Simulation summary

With r²SCAN, we obtain for MgZn15Si8O40 [P1] a net magnetic moment of 0.00 μB/formula unit. With rev-vdW-DF2, we obtain for rutile stannic oxide [No. 136] a net magnetic moment of 0.00 μB/formula unit. Calculations on Cd11In [No. 141] with r²SCAN yield a net magnetic moment of 0.00 μB/formula unit. Calculations on barite-type barium fluoroberyllate with r²SCAN yield a net magnetic moment of 0.00 μB/formula unit.